Crystal	Space group	Method	Remark	Result
CuSbSF₂	Cmcm, No. 63	vdW-DF-cx	doubtful: it relaxed to a cell whose proportions differ from the given one's by over 8%	unit cell volume 331.4 Å³; number of atoms in the cell 20; volume per atom 16.57 Å³
Al₃RhCa₂	R3̄m, No. 166	r²SCAN	-	unit-cell volume (hexagonal axes) 352.5 Å³; number of atoms in the cell 18
AlInCu₂S₂Se₂	P1, No. 1	PBEsol	-	cell volume V 167.3 Å³; number of formula units Z 1
Pt₆NiSc	P4/mmm, No. 123	r²SCAN	-	unit cell volume 120.6 Å³; number of atoms in the cell 8
WCrCa₂O₈	I4̄m2, No. 119	PBE	-	volume of the unit cell 357.6 Å³; number of formula units Z 2
Sn₃HfO₆	P4/mmm, No. 123	SevenNet-0 (machine-learned potential)	-	unit-cell volume 140.6 Å³; number of atoms in the cell 10
β-CuRbC₂	-	LDA+SOC	-	cell volume (Z = 1) 91.65 Å³
Nb5Pb	Cmmm	HSEsol	-	cell volume 218.9 Å³; number of formula units Z 2; volume per atom 18.24 Å³
ZnGdKTe₃	Cmcm, No. 63	r2SCAN+rVV10	-	volume of the unit cell 786.0 Å³; number of formula units Z 4
AgHg2GaSe4	I-42m	LDA	-	unit cell volume 418.6 Å³; number of atoms in the cell 16
In₂Ag₄MgSr	R3̄m, No. 166	r²SCAN	-	cell volume (hexagonal axes, 24 atoms) 535.0 Å³; volume per atom 22.29 Å³
Sc3In2N5	C2/m	MACE-MPA-0 (machine-learned potential)	-	unit cell volume (20 atoms) 240.1 Å³; volume per atom 12.00 Å³